DFT results

At the r2SCAN, harmonic, at constant volume level, wurtsalt ZnZrN$_2$ (element: Zn) shows a harmonic heat capacity C$_V$ at 298 K (r2SCAN) of 77.6 J/(mol K).

According to r2SCAN, harmonic, at constant volume, Sc2CoCuSn2 (space group P-4m2) has a harmonic heat capacity C$_V$ at 298 K (r2SCAN) of 141.6 J/(mol K).